Calculated properties

| crystal | symmetry | case | method | phonon frequency below which 50% of the heat is carried [cm^-1] | phonon frequency below which 90% of the heat is carried [cm^-1] |
|---|---|---|---|---|---|
| La3CuO2S3 | Pnma | for T = 600 K | r2SCAN | 47 | 122 |